crystal, space group, case, expt., theory, remark, result
La4AsS3, I4/mmm, -, -, r2SCAN+rVV10, -, unscreened plasma energy of free electrons 4.95 eV; least unscreened plasma energy over polarisations 4.81 eV; lowest plasmon 1.88 eV; width of clear window above plasmon 0.00 eV; sunlight absorbed by an opaque piece 48 %; daylight through a 10 nm film 76 %
WNi4, R-3m, lattice fixed to that of WPd4, -, r²SCAN, -, lowest optical phonon at the zone centre (negative if imaginary) 42.86 cm⁻¹
Cu2CdGeTe4, I-42m, "Te vacancy, in the growth that favours it most", -, r2SCAN+rVV10 with HSE06 band edges, further charges may be stable, formation energy with Fermi level at valence band top (charge 0) 1.82 eV
KNa2CuF8, P-1, -, -, r²SCAN, -, electron mass (at 8° from b) 8.4 m_e; electron mass (at 6° from [10−1]) 18 m_e
TaNbNi, Ima2, -, -, r²SCAN, -, width of hyperbolic range 0.00 eV; mean interband ε2 from 800 to 2500 nm 55
PtTeS on HfSe2, -, -, -, r2SCAN+rVV10, -, binding energy 14.68 meV/Å²; spacing 3.296 Å; interface dipole 0.132 eV
LiMn2TiO6, P1, -, -, HSE06, -, calculated least direct gap 1.88 eV
NaTa3O8, Ibam, "native Na interstitial (Na_i), under the most favorable growth conditions for the defect", -, r2SCAN with HSE06 band edges, -, formation energy with Fermi level at valence band top (charge +1) -1.41 eV; formation energy with Fermi level at valence band top (charge 0) 2.81 eV
MgBe7Te8, F-43m, -, -, r2SCAN+rVV10, -, bulk modulus 57 GPa
Sc3Hf4Ge6Te, Pmmn, -, -, r2SCAN+rVV10, -, bulk modulus 91 GPa
CdAs2, P21/c, -, CdAs2 (I4122): electron mass = 0.2 m_e, r2SCAN+rVV10, -, electron effective mass 0.14 electron masses
ThCr2B6, Immm, -, -, r2SCAN + spin-orbit coupling, "The undoped crystal's own electrons and holes change the coefficient by 10 μV/K or more up to 10²¹ per cm³ at 300 K, up to 10²¹ at 600 K and up to 10²¹ at 900 K, and the second set's often at heavier doping and lower temperature too. Those values hang on the overlap, and on giving electrons and holes the same relaxation time. r2SCAN can close a real gap", undoped Seebeck coefficient (300 K) 13 μV/K; undoped Seebeck coefficient (600 K) 15 μV/K; undoped Seebeck coefficient (900 K) 15 μV/K